Formula  Space group  Method  Remark  Highest phonon wavenumber at q = 0 (without LO–TO splitting) [cm^-1]
Nb4VO12  P1  r2SCAN+U  without LO-TO splitting  955
KCu₂PSe₄  I222  DFT (PBEsol)  without LO-TO splitting  407
ZnSrAsO  P-3m1  r2SCAN meta-GGA  without LO-TO splitting  427
K2NaAlP2  Ibam  r2SCAN+rVV10  without LO-TO splitting  383